First-principles data

DFT-PBEsol predicts that a Hf_Ta center (15-fold site) in AlCTa3 (space group Cmcm) (16.7% Hf doping) has a D(E) averaged from about 0.4 eV below to about 0.4 eV above EF of 0.424 states/eV per atom.